DFT results

formula, symmetry, case, method, remark, result
LiRhO2(0001) [R-3m]/TaBO4(100) [I4_1/amd] interface, -, -, r²SCAN+rVV10, -, separation work 0.996 J/m^2; shortest interatomic distance across the interface 2.05 angstrom; interface dipole barrier -1.33 eV
glassy SiN (atomic ratio Si:N = 42.9:57.1), -, "gold substitutional on silicon, site-to-site average", HSE06, this method failed its lab check in oxides; a learned potential made the glass, effective Hubbard correlation energy U of the defect in the -2 charge state 0.34 eV
CaRhGa6, P4/mmm, -, r²SCAN, -, bare Drude plasma energy 5.65 eV; unscreened plasma energy (minimum over polarisation directions) 4.72 eV; energy of the lowest plasmon mode 14.22 eV; plasmonic figure of merit −ε′/ε″ at 633 nm 0.12; solar absorptivity of the opaque material 35 %; daylight transmission at 10 nm thickness 22 %
Rb2WBr4Cl2, C2/m, -, r²SCAN+U+rVV10, -, ΔE_f -1.4 eV/atom
Ca3AsP, P2_1/c, -, HSE06 + SOC, -, intrinsic thermopower at 900 K with a scattering rate proportional to the density of states -659 μV/K
LiTiFePt(110) surface, F-43m, 4.2 Å slab, r²SCAN+rVV10, doubtful: it includes the strain energy of another functional's geometry, surface energy γ 1.6 J/m^2
Rb3PbF7, Cm, -, r²SCAN, -, F 2p orbital occupancy per atom 5.7; band center ε_2p − E_VBM of occupied F states -1.41 eV
TlSe-type KInS2, -, -, r²SCAN, -, shear modulus G 16.6 GPa; modulus of elasticity 41.6 GPa; Poisson ratio 0.25; density 3.54 g/cc; bulk modulus (K) 26.3 GPa; universal anisotropy 1.3